Simulation summary

Compound & Space group & Case & Functional & Remark & Result & experiment \\
\hline
CsLu$_3$O$_5$ & P$\bar{6}$m2, hexagonal & - & r2SCAN+rVV10 & - & theoretical density 8.66 g/cm3; energy of cohesion 6.60 eV/atom & - \\
CaAuPb & Pnma, orthorhombic & - & r2SCAN & - & E$_f$ -0.7 eV/atom & - \\
CoGe2 & Cmce & - & r2SCAN & - & magnetic moment per atom 0.0 μB per atom & - \\
Y$_3$Ni$_2$Al$_2$Si$_2$ & Amm2, orthorhombic & - & r2SCAN & - & E$_f$ -0.7 eV/atom & - \\
Ga$_4$PBi$_2$Sb & I$\bar{4}$2m, tetragonal & - & HSE06 & - & calculated energy gap 0.0 eV & - \\
Ba3In2WO9 & P-3m1 & - & a calculation of effective masses (r2SCAN on HSE06's structure, without spin-orbit coupling) & or more & electron effective mass in the heaviest direction 50 m_0; highest hole effective mass in any crystal direction 50 m_0 & - \\
GdFe$_4$Ga$_2$Al$_6$ & Immm, orthorhombic & - & PBE & - & magnetic moment per atom 0.1 μB per atom & - \\
InAs–GaAs alloy (47% GaAs) doped with Zn to 10^19.3 cm⁻³, grown at 500 °C, anion share 0.2 and a hydrogen partial pressure of 10^−1 bar, with a post-growth anneal at 400 °C & - & - & VASP (PBEsol) & in holes, at the solubility limit & log10 of the doping limit per cubic centimeter 19.94 & - \\
zinc-blende ZnS & F-43m & - & PBEsol & - & conduction-band effective mass 0.17 m_0 & electron mass = 0.34 m_e (zincblende, average mass at zone centre) \\
B3PS3 & C2221 & - & HSE06 & - & calculated energy gap 2.1 eV & - \\
Ba$_3$Zr$_3$O$_6$N$_2$ & C2/m, monoclinic & - & r2SCAN & - & magnetic moment per atom 0.0 μB per atom & - \\
RbHS & R3m, rhombohedral & - & r2SCAN & - & pressure coefficient of the mean refractive index 35.18 10⁻³ per GPa; highest photoelastic stress coefficient 13.43 per TPa; largest longitudinal-mode acousto-optic figure of merit 28.39 10⁻¹⁵ s³/kg; largest Brillouin scattering figure of merit n⁷p²/ρv 266.6 10⁻⁹ m² s/kg & - \\
VSe & P6$_3$/mmc, hexagonal & same cell size and shape as NiSe & SevenNet-l3i5 (machine-learned potential) & - & lowest q = 0 optical phonon frequency ν$_{opt}$ (minus sign if imaginary) 118.2 cm⁻¹ & - \\
Rb$_2$CuTaSe$_4$ & Fddd, orthorhombic & - & r2SCAN+rVV10 & - & theoretical density 5.02 g/cm3; energy of cohesion 4.23 eV/atom & - \\
BaTe & Pm-3m & - & PBE & - & theoretical density 5.76 g/cm3; energy of cohesion 3.81 eV/atom & BaTe (Fm-3m): cohesive energy = 707 kJ/mol (heats of formation); BaTe (phase not stated): density = 5.13 g/cm³ (cubic) \\
InGaS$_2$ & Pmn2$_1$, orthorhombic & - & HSE06 & - & calculated lowest direct bandgap 2.73 eV & - \\